We ran r2SCAN on Ca₄NF₅ (Immm, No. 71) and found that its mean on site force constant (Ca) is 143 N/m, its mean on site force constant (N) is 151 N/m and its mean on site force constant (F) is 79 N/m.
We ran r2SCAN on In hopping between interstitial positions in α-quartz germanium dioxide (singly positive) (remark: The lowest form's or the saddle's largest moves, in the smaller cell and then in HSE06, add up to over 0.8 Å, so HSE06's value is less sure) and found that its migration barrier (along [0 0 1]) is 0.59 eV and its upper bound on the migration barrier (in all three dimensions) is 1.72 eV.
We ran HISS on CuV₂O₆ (copper metavanadate) (P1̄, No. 2) (under uniaxial strain of +1% in the [001] direction) (remark: doubtful) and found that its hole mass (harmonic mean over directions) is 2.780 m_e.
We ran r2SCAN on MnGa2S4 (P-42m) (at 600 K) and found that its frequency below which heat is carried (50%) is 52 cm-1 and its frequency below which heat is carried (90%) is 104 cm-1.
When a ZnSiAs₂(110) (I4̄2d)/CuCl(110) (F4̄3m) junction is calculated with r2SCAN+rVV10 (remark: this method missed its lab check), the valence offset (film less substrate) is -0.15 eV and the conduction offset (film less substrate) is 0.29 eV.
We ran r2SCAN on a substitutional Al impurity at the Zn site (Al_{Zn}) (site 1 of 2) in intermetallic SrAg₆Zn₆ (C2/m, No. 12) (1 out of 12) and found that its substitution energy is -0.08 eV.
We ran r2SCAN+U+rVV10 on silver iron bromide (AgFeBr₄) (P4̄2c, No. 112) and found that its largest spin moment within a sphere is 3.88 μB, its mean spin splitting in the top 1 eV of filled states is 0.056 eV, its mean spin splitting in the bottom 1 eV of empty states is 0.017 eV and its best other order less best altermagnet is 0.4 meV per magnetic atom.
We ran PBEsol on lithium magnesium thallium fluoride (LiMgTlF₄) (I4mm, No. 107) and found that its hole mass (harmonic mean over directions) is 1.188 m_e, its elastic constant C11 is 90.22 GPa, its elastic constant C12 is 23.67 GPa, its elastic constant C13 is 19.20 GPa and its elastic constant C33 is 53.02 GPa.
When intermetallic Ba₂MgZn₂ (C2/c, No. 15) is calculated with r2SCAN, the colour CIELAB (L*) is 82, the colour CIELAB (a*) is 2, the colour CIELAB (b*) is 10 and the colour CIELAB (C*) is 10.
When Ta3B4 (Immm) is calculated with r2SCAN, the plasma energy (a) is 6.7 eV, the plasma energy (b) is 6.0 eV and the plasma energy (c) is 5.7 eV.
We ran LDA on Sc2MnNiAu8 (I4/mmm) and found that its calculated band gap is 0.00 eV.
When p-type transport in Bi₃AsTe₆ (R3m, No. 160) is calculated with HSE06 + spin-orbit coupling, the Seebeck coefficient at 600 K (doping 1e+20 per cm³) is 145 μV/K.
When molybdenum indium gallium oxide (Mo₂InGaO₆) (Pm, No. 6) is calculated with r2SCAN, the density of states within about 0.4 eV of the Fermi level is 0.152 states/eV per atom, the highest zone-centre vibration of the computed cell is 678.3 cm⁻¹ and the largest spin moment on one atom is 1.323 μB.
We ran r2SCAN+U on CrNbO₄ (chromium niobate) (Pbcn, No. 60) and found that its effective density of valence states at 300 K is 5.2e+19 per cm³, its distance to the next valence band of its spin is 0.15 eV and its distance to the valence top of the other spin is 1.23 eV.
When a random alloy of Y1.3Sc0.7Si2O7 (C2/m) is calculated with r2SCAN (remark: The cell didn't keep the structure that is given, since the atoms of one kind of site moved 0.11 Å together, so its values are those of a distorted form), the mixing energy is 5.7 meV/atom, the interaction parameter is 0.138 eV per shared site, the density is 3.83 g/cm³ and the volume above Vegard's law is -0.4 %.
When intermetallic MnAu₅Al (P4/mmm, No. 123) is calculated with AM05, the density of states within about 0.4 eV of the Fermi level is 0.383 states/eV per atom and the largest spin moment on one atom is 4.053 μB.
We ran r2SCAN on MgB₂O₄ (magnesium metaborate) (C2/c, No. 15) and found that its mean on site force constant (Mg) is 164 N/m, its mean on site force constant (B) is 513 N/m and its mean on site force constant (O) is 392 N/m.
When the (100) surface of Ag3SbO4 (P4122) (ending in Ag over Ag and Sb, from the bulk band edges) is calculated with r2SCAN, the surface electron affinity is 5.46 eV.
We ran r2SCAN on intermetallic Zr₅TaRu₄ (P4/mmm, No. 123) and found that its volume is 17.9 Å³ per atom.
We ran r2SCAN + spin-orbit coupling on C₁₈H₃₀N₄O₈S₂ (P1̄, No. 2) and found that its valence spin splitting is 0.00 meV, its valence spin splitting coefficient α is 0.00 eV Å, its conduction spin splitting is 0.00 meV and its conduction spin splitting coefficient α is 0.00 eV Å.
We ran r2SCAN on potassium protactinium neptunium nitride (K₂PaNpN₄) (P2/m, No. 10) and found that its electrons per atom (filled shells, Np 6d) is 1.8, its band centre from the valence band top (filled shells, Np 6d) is -3.15 eV, its electrons per atom (filled shells, Np 5f) is 3.8, its band centre from the valence band top (filled shells, Np 5f) is -1.21 eV, its electrons per atom (filled shells, N 2p) is 3.9 and its band centre from the valence band top (filled shells, N 2p) is -2.56 eV.
We ran r2SCAN+rVV10 on Na₃Fe(NH₃)(CN)₅·7H₂O (P1̄, No. 2) and found that its field gradient Vzz (Fe) is 4.06 ×10²¹ V/m² and its field gradient's asymmetry (Fe) is 0.14.
When Pmc21 InGaN2(010) [wurtzite (10-10)] on P63mc ZnO(10-10) is calculated with r2SCAN+rVV10, the work of separation is 3.22 J/m², the shortest distance across is 1.97 Å and the interface dipole is -0.408 eV.
We ran r2SCAN on intermetallic Sr₈InAl₂ (Immm, No. 71) and found that its mean Bader basin volume (Sr) is 27.1 Å³, its mean Bader basin volume (In) is 72.9 Å³ and its mean Bader basin volume (Al) is 69.8 Å³.